Calculated properties

At the r²SCAN+rVV10 level, Fm-3m LiBr(100) on P63mc GaN(11-20) shows a work of separation W_sep of 1.25 J/m2, a shortest film–substrate distance of 1.99 Å and an interface dipole of -0.808 eV.
At the r²SCAN+rVV10 level, a cubic LiI(100)/orthorhombic Ca2Ge(100) stack shows a work of separation W_sep of 0.56 J/m2, a shortest film–substrate distance of 2.77 Å and an interface dipole of 0.59 eV.
According to r²SCAN+rVV10, Fm-3m HfO2(111) on Fm-3m ZrO2(111) has a work of separation W_sep of 2.68 J/m2, a shortest film–substrate distance of 2.17 Å and an interface dipole of 0.209 eV.
According to r²SCAN+rVV10, a cubic Si(110)/cubic K2O(110) stack, lattice match 3 has a work of separation W_sep of 1.85 J/m2, a shortest film–substrate distance of 1.66 Å and an interface dipole of 4.71 eV.
At the r²SCAN+rVV10 level, P42/nmc Nb4O5(101) on P63/mmc Li3P(10-11) (remark: this method failed a lab check: work of separation) shows a work of separation W_sep of 2.12 J/m2.
At the r²SCAN+rVV10 level, a tetragonal HfSiS(001)/rhombohedral KErS2(10-14) stack (remark: this method failed a lab check: work of separation) shows a work of separation W_sep of 0.391 J/m2.
At the r²SCAN+rVV10 level, an orthorhombic Pd3S(110)/fcc Cu(111) stack, lattice match 2 shows a work of separation W_sep of 2.52 J/m2, a shortest film–substrate distance of 2.41 Å and a work function difference (film minus the substrate) of 0.122 eV.
At the r²SCAN+rVV10 level, an orthorhombic Ir2Si(010)/triclinic HfZrO4(001) [baddeleyite (001)] stack (remark: this method failed a lab check: work of separation) shows a work of separation W_sep of 1.61 J/m2.
At the r²SCAN+rVV10 level, a rhombohedral Ca2PI(0001)/rhombohedral Al2O3(0001) stack shows a work of separation W_sep of 0.265 J/m2, a shortest film–substrate distance of 2.96 Å and an interface dipole of -0.987 eV.
According to r²SCAN+rVV10, an orthorhombic AlInN2(010) [wurtzite (10-10)]/α-CdP2(100) stack has a work of separation W_sep of 1.48 J/m2, a shortest film–substrate distance of 2.23 Å and an interface dipole of -0.02 eV.
According to r²SCAN+rVV10, a NaCl-type ErAs(100)/rhombohedral MoS2(0001) stack (remark: this method failed a lab check: work of separation) has a work of separation W_sep of 0.43 J/m2.
At the r²SCAN+rVV10 level, an α-Ta(110)/β-BeO2H2(001) stack, lattice match 3 (remark: this method failed a lab check: work of separation) shows a work of separation W_sep of 1.47 J/m2.
According to r²SCAN+rVV10, a rhombohedral RbLaSe2(10-14)/tetragonal InPS4(100) stack has a work of separation W_sep of 0.404 J/m2, a shortest film–substrate distance of 2.53 Å and an interface dipole of -0.384 eV.
At the r²SCAN+rVV10 level, a triclinic HfZrO4(001) [baddeleyite (001)]/trigonal SrSb2O6(10-12) stack shows a work of separation W_sep of 1.67 J/m2, a shortest film–substrate distance of 1.97 Å and an interface dipole of -0.07 eV.
According to r²SCAN+rVV10, a fcc Pd(111)/orthorhombic MgB7(011) stack (remark: this method failed a lab check: work of separation) has a work of separation W_sep of 3.77 J/m2.
According to r²SCAN+rVV10, a rock-salt NdN(100)/cubic SrSe(100) stack has a work of separation W_sep of 0.51 J/m2, a shortest film–substrate distance of 2.98 Å and an interface dipole of -0.02 eV.
According to r²SCAN+rVV10, a tetragonal W5Si3(110)/α-AlAsO4(01-12) stack (remark: this method failed a lab check: work of separation) has a work of separation W_sep of 1.89 J/m2.
At the r²SCAN+rVV10 level, a hexagonal AlN(11-20)/rhombohedral KDyS2(10-14) stack shows a work of separation W_sep of 0.875 J/m2, a shortest film–substrate distance of 2.33 Å and an interface dipole of 0.831 eV.
At the r²SCAN+rVV10 level, a cubic ZnAl2O4(110)/tetragonal BaTiO3(110) stack, lattice match 2 shows a work of separation W_sep of 2.83 J/m2, a shortest film–substrate distance of 1.82 Å and an interface dipole of 1.44 eV.
According to r²SCAN+rVV10, I4/mcm TlSe(100) on F-43m GaAs(111)B has a work of separation W_sep of 0.839 J/m2, a shortest film–substrate distance of 2.34 Å and an interface dipole of 0.384 eV.
At the r²SCAN+rVV10 level, a body-centered tetragonal In(101)/orthorhombic VB(001) stack, lattice match 4 shows a work of separation W_sep of 2.42 J/m2, a shortest film–substrate distance of 2.33 Å and a work function difference (film minus the substrate) of -0.00114 eV.
According to r²SCAN+rVV10, a face-centered cubic Ag(111)/trigonal Nd2O2S(0001) stack (remark: this method failed a lab check: work of separation) has a work of separation W_sep of 0.776 J/m2.
According to r²SCAN+rVV10, R-3m Sr3V2O8(0001) on P-4m2 AlGaAs2(100) [zincblende (110)] has a work of separation W_sep of 0.741 J/m2, a shortest film–substrate distance of 1.80 Å and an interface dipole of -2.89 eV.
At the r²SCAN+rVV10 level, the Ni(001)/VN(110) (rock salt structure) interface shows a work of separation W_sep of 3.94 J/m2, a metal–substrate work of adhesion W_a (not exceeding 2σ_metal) of 3.94 J/m2, a contact angle θ of 69 ° and an interfacial separation of 1.69 Å.